Simulation summary

r2SCAN meta-GGA gives Co₃Si (No. 62) a cell volume of 169.4 Å³ and a number of atoms in the cell of 16.

r2SCAN meta-GGA predicts that La₂Pt₄Zn₃Ge (No. 115) has a cell volume V of 194.4 Å³, a number of atoms in the cell of 10 and a volume per atom of 19.44 Å³.

r²SCAN+rVV10 predicts that Hf4NbMoSe6Te6 (P1) has a unit cell volume (Z = 1) of 487.1 Å³.

r2SCAN meta-GGA predicts that BaCrO₂ (No. 123) has a unit cell volume (Z = 1) of 61.84 Å³.